C4H10Cl4NbS2 [P21, No. 4] was studied in r2SCAN+rVV10, where its magnetization equals 0.040 T.
Zinc substituting for manganese (ZnMn) in beta-NiMn (6.25% Zn doping) was studied in r²SCAN, where its electronic DOS in a window of about ±0.4 eV centered on the Fermi energy equals 0.498 states/eV per atom, its spin polarisation near the Fermi level equals -37.61 %, its net μ_spin per cell equals 70.19 μ_B and its largest atomic spin magnetic moment equals 3.758 μ_B.
Within TASK, the (110) surface of KHgTlTe [F-43m, No. 216] (film thickness 5.7 Å) (remark: doubtful: the cells may differ in a second way, such as a distortion that only some of them made, so their differences needn't come from the stated change) is found to have a calculated band gap of 2.34 eV.
Within HSE06, KTiTaO5 [Pnma, No. 62] is found to have a calculated smallest direct gap of 4.92 eV.